{"compound": "monoclinic bismuth chromite", "system": "at T = 300 K", "method": "r2SCAN+U", "κ_lat (a axis) [W/(m K)]": 3.7, "κL along b [W/(m K)]": 3.8, "lattice thermal conductivity κl in the c direction [W/(m K)]": 3.1}
{"compound": "VSr2O4Cl", "space_group": "Pbcm, No. 57", "system": "at T = 300 K", "method": "r²SCAN", "κ_lat (a axis) [W/(m K)]": 1.8, "κL along b [W/(m K)]": 2.5, "lattice thermal conductivity κl in the c direction [W/(m K)]": 2.0}
{"compound": "Os4CeB4", "space_group": "P4_2/n, No. 86", "system": "at T = 300 K", "method": "r²SCAN", "κ_lat (a axis) [W/(m K)]": 12, "κL along b [W/(m K)]": 12, "lattice thermal conductivity κl in the c direction [W/(m K)]": 24}
{"compound": "Ca3ZnGe5O14", "space_group": "P321", "system": "at 300 K", "method": "r²SCAN", "κ_lat [W/(m K)]": 1.5, "isotope-pure lattice thermal conductivity (LTC) [W/(m K)]": 1.5, "phonon thermal conductivity for a grain size of 100 nm [W/(m K)]": 1.4, "lattice thermal diffusivity [mm²/s]": 0.59, "volumetric heat capacity at constant volume [MJ/(m³ K)]": 2.52, "heat-capacity-weighted anharmonic linewidth (% of frequency)": 4.2}
{"compound": "Bi2TbO4Br", "space_group": "P4/mmm, No. 123", "system": "at T = 300 K", "method": "r²SCAN", "κ_lat [W/(m K)]": 7.1, "isotope-pure lattice thermal conductivity (LTC) [W/(m K)]": 7.1, "phonon thermal conductivity for a grain size of 100 nm [W/(m K)]": 4.9, "lattice thermal diffusivity [mm²/s]": 3.5, "volumetric heat capacity at constant volume [MJ/(m³ K)]": 2.03, "heat-capacity-weighted anharmonic linewidth (% of frequency)": 2.7}
{"compound": "YIn2AlS6", "space_group": "C2/c", "system": "at 600 K", "method": "r2SCAN+rVV10", "κ_lat [W/(m K)]": 0.86, "isotope-pure lattice thermal conductivity (LTC) [W/(m K)]": 0.86, "phonon thermal conductivity for a grain size of 100 nm [W/(m K)]": 0.74, "lattice thermal diffusivity [mm²/s]": 0.52, "volumetric heat capacity at constant volume [MJ/(m³ K)]": 1.65, "heat-capacity-weighted anharmonic linewidth (% of frequency)": 5.8}
{"compound": "AlGaSrS4", "space_group": "P4/nbm, No. 125", "system": "at T = 300 K", "method": "r²SCAN", "κ_lat (a axis) [W/(m K)]": 2.2, "κL along b [W/(m K)]": 2.2, "lattice thermal conductivity κl in the c direction [W/(m K)]": 7.2}
{"compound": "Cu2ZnSiTe2Se2", "space_group": "C2", "system": "at 300 K", "method": "r²SCAN", "κ_lat [W/(m K)]": 5.8, "isotope-pure lattice thermal conductivity (LTC) [W/(m K)]": 5.8, "phonon thermal conductivity for a grain size of 100 nm [W/(m K)]": 2.7, "lattice thermal diffusivity [mm²/s]": 3.5, "volumetric heat capacity at constant volume [MJ/(m³ K)]": 1.64, "heat-capacity-weighted anharmonic linewidth (% of frequency)": 1.7}